Simulation summary

We ran r2SCAN on cubic RuAlSr2O6 (space group Fm-3m, #225) and found that its heat capacity at 50 K and constant volume is 27 J/(mol K), its heat capacity at 100 K and constant volume is 81 J/(mol K), its heat capacity at 200 K and constant volume is 156 J/(mol K), its heat capacity at 298 K and constant volume is 194 J/(mol K), its heat capacity at 600 K and constant volume is 232 J/(mol K) and its heat capacity at 1000 K and constant volume is 243 J/(mol K).

When tetragonal Au4NbMg3 (space group P4/mmm, #123) (+2% biaxial strain in the (001) plane, other dimensions held) is calculated with PBEsol+DMFT, the electronic heat capacity coefficient is 9.392 mJ/(mol K²).

We ran r²SCAN, harmonic, at constant volume on rhombohedral AlScLa2O6 (space group R-3, #148) and found that its molar heat capacity at constant volume at 298 K (harmonic, r²SCAN) is 194 J/(mol K).

We ran PBEsol+DMFT on monoclinic Nb3BaO8 (space group C2/m, #12) and found that its electronic heat capacity coefficient is 35.05 mJ/(mol K²).

We ran PBEsol+DMFT on hexagonal MoCrB4 (space group P6/mmm, #191) and found that its electronic heat capacity coefficient is 26.424 mJ/(mol K²).

When tetragonal AlPtRuTi (space group P4mm, #99) is calculated with PET-OMAD-S (machine-learned potential), the lowest optical-branch frequency at the BZ center (negative for an imaginary mode) is 124.6 1/cm, the mean linear thermal expansivity at 300 K is 9.105 ppm/K, the linear thermal expansion coefficient perpendicular to the c axis at 300 K is 7.671 ppm/K, the linear thermal expansion coefficient parallel to the c axis at 300 K is 11.97 ppm/K, the mean Gruneisen parameter ⟨γ⟩ (300 K) is 2.066 and the C_P(T = 300 K) is 93.12 J/(mol K).

We ran r²SCAN+rVV10 on amorphous SiBaON (27.4 at.% Si, 16.1 at.% Ba, 27.7 at.% O and 28.8 at.% N) (remark: a learned potential made the glass) and found that its vibrational entropy (300 K) is 2.24 k_B per atom and its phonon zero-point energy is 87.0 meV atom⁻¹.

We ran r2SCAN on orthorhombic Sn4NiLu (space group Cmmm, #65) and found that its distance to the convex hull is 68 meV atom⁻¹, its cohesion energy is 3.94 eV/atom, its density of states at the Fermi energy is 0.37 per eV per atom, its band-structure Sommerfeld coefficient γ_band is 5.28 mJ/(mol K²), its ρ_calc is 8.67 g/cm³ and its formation energy E_f calculated with spin–orbit coupling (SOC) is -0.269 eV/atom.

We ran r²SCAN+rVV10 on amorphous Hf-Ti-O (cation ratio Hf:Ti = 73:27) (remark: a learned potential made the glass) and found that its vibrational entropy (300 K) is 2.32 k_B per atom and its phonon zero-point energy is 70.0 meV atom⁻¹.

When Ba2SiS4 (space group P21/m) is calculated with r²SCAN+rVV10, the heat capacity at 50 K and constant volume is 53.9 J/(mol K), the heat capacity at 100 K and constant volume is 100.1 J/(mol K), the heat capacity at 200 K and constant volume is 140.0 J/(mol K), the heat capacity at 298 K and constant volume is 155.4 J/(mol K), the heat capacity at 600 K and constant volume is 169.4 J/(mol K) and the heat capacity at 1000 K and constant volume is 172.9 J/(mol K).

We ran PBEsol+DMFT on monoclinic Al4CuNi2 (space group C2/m, #12) and found that its electronic heat capacity coefficient is 6.006 mJ/(mol K²).

When orthorhombic WUB4 (space group Pbam, #55) is calculated with r2SCAN, the distance to the convex hull is 0.0 meV atom⁻¹, the cohesion energy is 6.91 eV/atom, the density of states at the Fermi energy is 0.38 per eV per atom, the band-structure Sommerfeld coefficient γ_band is 5.46 mJ/(mol K²), the ρ_calc is 12.17 g/cm³ and the formation energy E_f calculated with spin–orbit coupling (SOC) is -0.561 eV/atom.

When tetragonal Rh2TiHf (space group P4/mmm, #123) is calculated with r2SCAN, the distance to the convex hull is 61 meV atom⁻¹, the cohesion energy is 6.31 eV/atom, the density of states at the Fermi energy is 0.89 per eV per atom, the band-structure Sommerfeld coefficient γ_band is 8.36 mJ/(mol K²), the ρ_calc is 11.3 g/cm³ and the formation energy E_f calculated with spin–orbit coupling (SOC) is -0.831 eV/atom.

When rhombohedral InPd6Ba2Si (space group R-3m, #166) is calculated with r2SCAN, the distance to the convex hull is 30 meV atom⁻¹, the cohesion energy is 4.24 eV/atom, the density of states at the Fermi energy is 0.77 per eV per atom, the band-structure Sommerfeld coefficient γ_band is 18.1 mJ/(mol K²) and the ρ_calc is 7.77 g/cm³.

When tetragonal Bi2La2Ca (space group P4/mbm, #127) is calculated with r²SCAN+rVV10, the distance to the convex hull is 5 meV atom⁻¹, the cohesion energy is 4.24 eV/atom, the density of states at the Fermi energy is 0.29 per eV per atom, the band-structure Sommerfeld coefficient γ_band is 3.40 mJ/(mol K²), the ρ_calc is 7.24 g/cm³ and the formation energy E_f calculated with spin–orbit coupling (SOC) is -1.066 eV/atom.

When tetragonal Bi2PbTlCs (space group I-4m2, #119) is calculated with r²SCAN+rVV10, the distance to the convex hull is 0.0 meV atom⁻¹, the cohesion energy is 2.54 eV/atom, the density of states at the Fermi energy is 0.29 per eV per atom, the band-structure Sommerfeld coefficient γ_band is 3.40 mJ/(mol K²), the ρ_calc is 8.18 g/cm³ and the formation energy E_f calculated with spin–orbit coupling (SOC) is -0.288 eV/atom.

When orthorhombic Al6CoRu4Fe (space group Amm2, #38) is calculated with PBEsol+DMFT (remark: not the ground state), the electronic heat capacity coefficient is 63.04 mJ/(mol K²).

When monoclinic Fe5VC2 (space group P2_1, #4) is calculated with PBEsol+DMFT, the electronic heat capacity coefficient is 68.048 mJ/(mol K²).

We ran PBEsol+DMFT on Sr2NiO3F (space group P4/nmm) and found that its electronic heat capacity coefficient is 46.746 mJ/(mol K²).

When tetragonal Zn4FeZr5 (space group P4/mmm, #123) is calculated with PBEsol+DMFT, the electronic heat capacity coefficient is 19.41 mJ/(mol K²).

We ran PBEsol+DMFT on tetragonal Ir6AgNi (space group P4/mmm, #123) and found that its electronic heat capacity coefficient is 40.592 mJ/(mol K²).

When tetragonal Au2Pd5Ta (space group I4/mmm, #139) is calculated with r2SCAN, the distance to the convex hull is 0.0 meV atom⁻¹, the cohesion energy is 4.75 eV/atom, the density of states at the Fermi energy is 0.37 per eV per atom, the band-structure Sommerfeld coefficient γ_band is 7.04 mJ/(mol K²), the ρ_calc is 14.6 g/cm³ and the formation energy E_f calculated with spin–orbit coupling (SOC) is -0.339 eV/atom.

We ran r2SCAN on tetragonal Al8RhY2 (space group P4/mmm, #123) and found that its distance to the convex hull is 24 meV atom⁻¹, its cohesion energy is 4.44 eV/atom, its density of states at the Fermi energy is 0.29 per eV per atom, its band-structure Sommerfeld coefficient γ_band is 7.5 mJ/(mol K²) and its ρ_calc is 4.08 g/cm³.

When tetragonal InRh2La2 (space group P4/mbm, #127) is calculated with r2SCAN, the distance to the convex hull is 37 meV atom⁻¹, the cohesion energy is 5.01 eV/atom, the density of states at the Fermi energy is 0.56 per eV per atom, the band-structure Sommerfeld coefficient γ_band is 6.65 mJ/(mol K²) and the ρ_calc is 8.50 g/cm³.

When monoclinic TmLiKF5 (space group P2_1/c, #14) is calculated with r2SCAN, the vibrational contribution to the entropy at 50 K is 14.4 J/(mol K), the vibrational contribution to the entropy at 100 K is 52.8 J/(mol K), the vibrational contribution to the entropy at 200 K is 132.8 J/(mol K), the vibrational contribution to the entropy at 298 K is 196.0 J/(mol K), the vibrational contribution to the entropy at 600 K is 324.0 J/(mol K) and the vibrational contribution to the entropy at 1000 K is 423.2 J/(mol K).

We ran r2SCAN on tetragonal SnIn7Ba2 (space group P-4m2, #115) and found that its distance to the convex hull is 7 meV atom⁻¹, its cohesion energy is 2.91 eV/atom, its density of states at the Fermi energy is 0.27 per eV per atom, its band-structure Sommerfeld coefficient γ_band is 6.4 mJ/(mol K²), its ρ_calc is 6.46 g/cm³ and its formation energy E_f calculated with spin–orbit coupling (SOC) is -0.499 eV/atom.

We ran r²SCAN+rVV10 on Sr3CaAs2N (space group Immm) and found that its distance to the convex hull is 52 meV atom⁻¹, its cohesion energy is 3.91 eV/atom, its density of states at the Fermi energy is 0.39 per eV per atom, its band-structure Sommerfeld coefficient γ_band is 6.44 mJ/(mol K²) and its ρ_calc is 4.20 g/cm³.

When amorphous SiC0.641N0.923 (3.017 g/cm3) is calculated with r²SCAN+rVV10 (remark: a learned potential made the glass), the vibrational entropy (300 K) is 1.147 k_B per atom and the phonon zero-point energy is 114 meV atom⁻¹.

We ran r2SCAN on orthorhombic Al5P3S3 (space group Pmm2, #25) and found that its heat capacity at 50 K and constant volume is 35 J/(mol K), its heat capacity at 100 K and constant volume is 98 J/(mol K), its heat capacity at 200 K and constant volume is 187 J/(mol K), its heat capacity at 298 K and constant volume is 227 J/(mol K), its heat capacity at 600 K and constant volume is 261 J/(mol K) and its heat capacity at 1000 K and constant volume is 270 J/(mol K).

We ran r2SCAN on orthorhombic TaAgS3 (space group Cmcm, #63) and found that its heat capacity at 50 K and constant volume is 31.5 J/(mol K), its heat capacity at 100 K and constant volume is 63.0 J/(mol K), its heat capacity at 200 K and constant volume is 99.5 J/(mol K), its heat capacity at 298 K and constant volume is 112.0 J/(mol K), its heat capacity at 600 K and constant volume is 121.5 J/(mol K) and its heat capacity at 1000 K and constant volume is 123.5 J/(mol K).

When tetragonal Ni15ZrSi4 (space group P4/mmm, #123) is calculated with r2SCAN, the distance to the convex hull is 30 meV atom⁻¹, the cohesion energy is 5.12 eV/atom, the density of states at the Fermi energy is 0.46 per eV per atom, the band-structure Sommerfeld coefficient γ_band is 21.8 mJ/(mol K²) and the ρ_calc is 8.27 g/cm³.

When orthorhombic PtPd3S4 (space group Fmmm, #69) is calculated with PET-OMAD-S (machine-learned potential), the mean linear thermal expansivity at 300 K is 8.793 ppm/K, the mean Gruneisen parameter ⟨γ⟩ (300 K) is 1.315, the C_P(T = 300 K) is 177.36 J/(mol K) and the S at 298.15 K is 231.52 J/(mol K).